Fe (110) bonded to C (111) (diamond structure) by r2SCAN+rVV10 with HSE06 band edges -> φ_Bn 3.87 eV
Cu2Ni6Pb11Sn [Pm, no. 6] by HSE06 hybrid DFT -> atomic volume 21.4 Å^3/atom